Task: estimate the r²SCAN result for thorium monotelluride (ThTe) in Fm-3m.
Answer: unit-cell volume (Z = 4) 252.4 Å³